DFT results

CoSe (cobalt(II) selenide) (F$\bar{4}$3m) was studied in r²SCAN, quasi-harmonic to first order, at constant pressure, with the electrons' part, if any, where its r2SCAN-calculated heat capacity Cp at 300 K equals 46.8 J/(mol K).
MnFeSi2 (Fm-3m) was studied in r2SCAN, where its energy above the convex hull equals 131 meV atom⁻¹, its cohesive energy per atom equals 4.51 eV atom⁻¹, its Fermi-level density of states equals 0.56 per eV per atom, its γ$_{band}$ equals 5.24 mJ/(mol K²) and its calculated density equals 6.70 g cm⁻³.
V$_3$RuTe$_6$ (R$\bar{3}$) was studied in PBEsol+DMFT (remark: not the ground state), where its Sommerfeld coefficient equals 116.6 mJ/(mol K²).
Cu2ZnSnSe4 (I-42m) was studied in r2SCAN, where its energy above the convex hull equals 9 meV atom⁻¹, its cohesive energy per atom equals 3.30 eV atom⁻¹, its Fermi-level density of states equals 0.004 per eV per atom, its γ$_{band}$ equals 0.072 mJ/(mol K²), its calculated density equals 5.63 g cm⁻³ and its ΔE$_f$ with SOC equals -0.469 eV atom⁻¹. In the lab, it shows a density of 5.67 g/cm³ (stannite, 298 K). In the lab, Cu2ZnSnSe4 (I-4) shows a formation enthalpy of -391.91 kJ/mol (298 K, calorimetry from elements).
FeNi$_3$Cu$_4$ (C2/m) was studied in r2SCAN, where its energy above the convex hull equals 91 meV atom⁻¹, its cohesive energy per atom equals 4.25 eV atom⁻¹, its Fermi-level density of states equals 0.56 per eV per atom, its γ$_{band}$ equals 10.64 mJ/(mol K²) and its calculated density equals 9.06 g cm⁻³.
Within r²SCAN, harmonic, at constant volume, Ti$_4$Sb$_3$ (I$\bar{4}$3d) is found to have a harmonic heat capacity C$_V$ at 298 K (r2SCAN) of 165.2 J/(mol K).
Within r²SCAN+rVV10, RbPa2Se5 (Immm) is found to have an energy above the convex hull of 27 meV atom⁻¹, a cohesive energy per atom of 5.13 eV atom⁻¹, a Fermi-level density of states of 0.29 per eV per atom, a γ$_{band}$ of 5.44 mJ/(mol K²), a calculated density of 6.85 g cm⁻³ and a ΔE$_f$ with SOC of -1.632 eV atom⁻¹.
Within PBEsol+DMFT, Cr$_4$TlGa (P4/nmm) is found to have a Sommerfeld coefficient of 41.340 mJ/(mol K²).
HgP$_2$ (Pna2$_1$) was studied in PBEsol, where its lowest zone-center optical phonon frequency (negative if imaginary) equals 41.51 cm⁻¹, its direction-averaged optical dielectric constant equals 13.21, its directionally averaged linear coefficient of thermal expansion (CTE) at 300 K equals 8.699 ppm/°C, its Gruneisen gamma at 300 K equals 1.051, its heat capacity at 300 K under constant pressure equals 66.63 J/(mol K) and its standard entropy at 298.15 K equals 98.40 J/(mol K).
Within r2SCAN, La4Cu3Al (Pmm2) is found to have an energy above the convex hull of 59 meV atom⁻¹, a cohesive energy per atom of 4.05 eV atom⁻¹, a Fermi-level density of states of 0.93 per eV per atom, a γ$_{band}$ of 17.52 mJ/(mol K²) and a calculated density of 6.17 g cm⁻³.
Within r2SCAN, W$_2$Ir$_9$Pt (P4/mmm) is found to have an energy above the convex hull of 20 meV atom⁻¹, a cohesive energy per atom of 7.38 eV atom⁻¹, a Fermi-level density of states of 0.56 per eV per atom, a γ$_{band}$ of 16.0 mJ/(mol K²), a calculated density of 21.87 g cm⁻³ and a ΔE$_f$ with SOC of -0.224 eV atom⁻¹.
The (11-20) surface of Hf2ZrNbN4 (R-3m) (6.3 Å film) was studied in PBEsol+DMFT, where its Sommerfeld coefficient equals 11.320 mJ/(mol K²).